Calculated properties

MnNi5As (P4/mmm) by DFT-r2SCAN => L* (CIELAB colour) 82, CIE a* 2, CIELAB b* (+ yellow, − blue) 2, CIE 1976 a,b chroma 3
GeIrSc (Pnma, #62) by DFT-r2SCAN => L* (CIELAB colour) 74, CIE a* 2, CIELAB b* (+ yellow, − blue) 1, CIE 1976 a,b chroma 2
BaIn4 (I4/mmm, #139) by DFT-r2SCAN => L* (CIELAB colour) 82, CIE a* -1, CIELAB b* (+ yellow, − blue) -4, CIE 1976 a,b chroma 4
CuHfNi (Cmmm, #65) by DFT-r2SCAN => L* (CIELAB colour) 73, CIE a* 1, CIELAB b* (+ yellow, − blue) -3, CIE 1976 a,b chroma 4